Calculated properties

Within r2SCAN meta-GGA, Mn3FeCo4 [P4/mmm] is found to have a free-carrier plasma energy without interband screening of 4.10 eV, a solar absorptance of an opaque sample of 43 %, a luminous transmittance of a 10 nm thick film of 21 % and an average imaginary part of the interband relative permittivity (800–2500 nm) of 30.
Within r2SCAN+U, TlNp6O18 [P1] is found to have an energy above the convex hull of 16 meV atom⁻¹ and a ρ of 7.00 g/cc.
Na3TeF [Pm-3m] was studied in strained cells' levels (r2SCAN, without spin-orbit coupling), where its deformation potential E_def of the valence band equals 2.7 eV.
Within r2SCAN meta-GGA, tetragonal Hf4Ir3Zn [I4/mmm] is found to have an electric field gradient Vzz at Hf of -11.5 ×10²¹ V/m², a magnitude of CQ(Hf) of 940 MHz, a highest-frequency Hf NQR line of 201 MHz, an electric field gradient Vzz at Zn of -2.40 ×10²¹ V/m² and an asymmetry parameter η of the Zn EFG tensor of 0.00.
Hole transport in tetragonal Sr3AlO4F [I4/mcm] was studied in r2SCAN with spin–orbit coupling, where its S (600 K, doping 1e+18 cm⁻³) equals 765 μV/K, its S (600 K, doping 1e+19 cm⁻³) equals 567 μV/K, its S (600 K, doping 1e+20 cm⁻³) equals 369 μV/K and its S (600 K, doping 1e+21 cm⁻³) equals 176 μV/K.
A neutral missing O atom in orthorhombic LaGaOSe2 [Pca2_1] (supercell size: 40 atoms) was studied in GW (G0W0 from r2SCAN) (remark: doubtful), where its calculated widest gap in the density of states around EF equals 1.048 eV.
Within HLE17, trigonal GePb2Te3 [P-3m1] (remark: doubtful) is found to have an electron effective mass of 0.16 m_e.
Within r2SCAN+rVV10 with HSE06 band edges, Ia-3 Gd2O3(110) on F-43m AlSb(110) (remark: 4f levels left out) is found to have a valence band offset Ev(Gd2O3) − Ev(AlSb) of -2.52 eV and a conduction band offset Ec(Gd2O3) − Ec(AlSb) of 1.31 eV.
Within r2SCAN+rVV10, Im-3m Nb(111) on P-3m1 La2O3(0001) is found to have a shortest interfacial contact distance of 2.09 Å and an interfacial dipole of 1.37 eV.
Within r2SCAN with spin–orbit coupling, CB electrons in rhombohedral Ba2Sr(AsO4)2 [R-3m] is found to have a S (600 K, doping 1e+18 cm⁻³) of -476 μV/K, a S (600 K, doping 1e+19 cm⁻³) of -281 μV/K and a S (600 K, doping 1e+20 cm⁻³) of -112 μV/K.
Ba3ZnSb2O9 [P-3m1] was studied in r2SCAN meta-GGA, where its rms displacement of Ba along c at 298 K equals 0.073 Å, its rms displacement of Ba perpendicular to c at 298 K equals 0.073 Å, its rms displacement of Zn along c at 298 K equals 0.079 Å, its rms displacement of Zn perpendicular to c at 298 K equals 0.078 Å, its rms displacement of Sb along c at 298 K equals 0.051 Å and its rms displacement of Sb perpendicular to c at 298 K equals 0.054 Å.
orthorhombic Y2CuP [Amm2] was studied in r2SCAN meta-GGA, where its imaginary part of the interband dielectric function at 3 eV equals 12 and its imaginary part of the interband dielectric function at 5 eV equals 8.0.